{"compound": "tetragonal As₂TeYb₅", "space_group": "I4/mcm, tetragonal", "method": "DFT-PBE", "volume of the unit cell (Z = 4) [Å³]": 864.0}
{"compound": "triclinic GdLi₃Nb₂₀O₃₂", "space_group": "P1, triclinic", "method": "DFT-r2SCAN", "unit cell volume (56 atoms) [Å³]": 737.5, "volume per atom [Å³]": 13.17}
{"compound": "Rh2Al3", "space_group": "P-3m1", "method": "MACE-MPA-0 (machine-learned potential)", "conventional cell volume (5 atoms) [Å³]": 78.62, "volume per atom [Å³]": 15.72}
{"compound": "cubic FNPbSnSr₆", "space_group": "F4̄3m, cubic", "method": "DFT-HSE06", "volume of the conventional unit cell (Z = 4) [Å³]": 1150}
{"compound": "tetragonal CoSn₄", "space_group": "I4₁/acd, tetragonal", "method": "SevenNet-l3i5 (machine-learned potential)", "cell volume (40 atoms) [Å³]": 909.1}
{"compound": "Na3BiS4", "space_group": "I-42m", "method": "DFT-HSE06", "cell volume V (16 atoms) [Å³]": 478.9}
{"compound": "orthorhombic BaMg₅Ni₂", "space_group": "Immm, orthorhombic", "method": "DFT-r2SCAN", "unit cell volume (16 atoms) [Å³]": 359.7, "volume per atom [Å³]": 22.48}
{"compound": "tetragonal AmAsO₄", "space_group": "I4₁/a, tetragonal", "method": "DFT-r2SCAN", "volume of the conventional unit cell [Å³]": 301.9, "number of formula units Z": 4}
{"compound": "monoclinic AlO₈Te₂V", "space_group": "P2₁/c, monoclinic", "method": "r²SCAN+D4", "unit cell volume (Z = 4) [Å³]": 613.4, "volume per atom [Å³]": 12.78}
{"compound": "monoclinic Ni₇PdSi₈", "space_group": "Cm, monoclinic", "method": "PET-OMat-S (machine-learned potential)", "conventional cell volume [Å³]": 400.0, "number of formula units Z": 2}
{"compound": "HfZrN2", "space_group": "C2/m", "method": "DFT-r2SCAN", "volume of the conventional unit cell [Å³]": 282.9, "number of formula units Z": 6}
{"compound": "tetragonal Bi₂O₂Te", "space_group": "I4/mmm, tetragonal", "method": "PET-OMAD-S (machine-learned potential)", "volume of the conventional unit cell (10 atoms) [Å³]": 198.4}
{"compound": "monoclinic CoPt₂", "space_group": "C2/m, monoclinic", "method": "DFT-r2SCAN", "cell volume V (Z = 2) [Å³]": 84.51, "volume per atom [Å³]": 14.09}
{"compound": "monoclinic Pb₃Se₂Te", "space_group": "C2/c, monoclinic", "method": "DFT-PBEsol", "unit cell volume (24 atoms) [Å³]": 717.9, "volume per atom [Å³]": 29.91}
{"compound": "ZrFeRhGa", "space_group": "F-43m", "method": "DFT-r2SCAN", "unit cell volume (16 atoms) [Å³]": 233.0}
{"compound": "hexagonal NiTe₂Zr₆", "space_group": "P6̄2m, hexagonal", "method": "SCAN", "unit-cell volume [Å³]": 189.3, "number of formula units Z": 1, "volume per atom [Å³]": 21.03}
{"compound": "monoclinic GeNa₄S₆Si", "space_group": "Cm, monoclinic", "method": "DFT-PBE", "unit cell volume [Å³]": 604.4, "number of formula units Z": 2, "volume per atom [Å³]": 25.18}
{"compound": "tetragonal Cu₈Pt", "space_group": "I4/mmm, tetragonal", "method": "DFT-r2SCAN", "unit-cell volume (18 atoms) [Å³]": 214.6, "volume per atom [Å³]": 11.92}
{"compound": "orthorhombic Br₃Tc", "space_group": "Pmmn, orthorhombic", "method": "r²SCAN+rVV10", "cell volume (Z = 4) [Å³]": 436.6}
{"compound": "tetragonal CrFe₄V₅", "space_group": "P4/mmm, tetragonal", "method": "DFT-PBEsol", "unit cell volume [Å³]": 114.7, "number of atoms in the cell": 10}
{"compound": "orthorhombic AuLa", "space_group": "Cmcm, orthorhombic", "method": "PET-OMat-S (machine-learned potential)", "unit cell volume [Å³]": 223.5, "number of formula units Z": 4, "volume per atom [Å³]": 27.93}
{"compound": "tetragonal Ag₈In₃La", "space_group": "I4₁/amd, tetragonal", "method": "DFT-r2SCAN", "cell volume V (48 atoms) [Å³]": 994.1, "volume per atom [Å³]": 20.71}
{"compound": "Mg3Hg3Se2S4", "space_group": "Cm", "method": "DFT-PBEsol", "unit cell volume [Å³]": 601.2, "number of formula units Z": 2}
{"compound": "monoclinic BaCu₂O₁₀PtSr₂Y₂", "space_group": "Cm, monoclinic", "method": "DFT-r2SCAN", "unit cell volume [Å³]": 495.4, "number of atoms in the cell": 36}
{"compound": "tetragonal GeHfRh₂", "space_group": "I4/mmm, tetragonal", "method": "DFT-r2SCAN", "unit cell volume (Z = 2) [Å³]": 122.5}
{"compound": "rhombohedral Na₃S₃Sb", "space_group": "R3m, rhombohedral", "method": "DFT-r2SCAN", "volume of the conventional unit cell (hexagonal axes) [Å³]": 547.3, "number of atoms in the cell": 21, "volume per atom [Å³]": 26.06}
{"compound": "monoclinic In₆Ni₁₂TaTe₁₂", "space_group": "P2₁, monoclinic", "method": "r²SCAN+rVV10", "volume of the unit cell [Å³]": 1285, "number of formula units Z": 2, "volume per atom [Å³]": 20.73}
{"compound": "cubic IrNb₆Sn", "space_group": "Pm3̄, cubic", "method": "DFT-r2SCAN", "cell volume (Z = 1) [Å³]": 142.4}
{"compound": "orthorhombic Ag₂GeSTe₂", "space_group": "Cmc2₁, orthorhombic", "method": "PBE0", "unit cell volume (24 atoms) [Å³]": 675.1}
{"compound": "tetragonal O₆PtSr₂Zr", "space_group": "I4/m, tetragonal", "method": "DFT-r2SCAN", "volume of the conventional unit cell (Z = 2) [Å³]": 262.8, "volume per atom [Å³]": 13.14}
{"compound": "ZrTi2CuGa2", "space_group": "I4/mmm", "method": "DFT-HSE06", "unit cell volume [Å³]": 386.6, "number of atoms in the cell": 24, "volume per atom [Å³]": 16.11}
{"compound": "cubic GaSc₃", "space_group": "Pm3̄m, cubic", "method": "DFT-PBEsol", "volume of the unit cell [Å³]": 80.70, "number of formula units Z": 1, "volume per atom [Å³]": 20.17}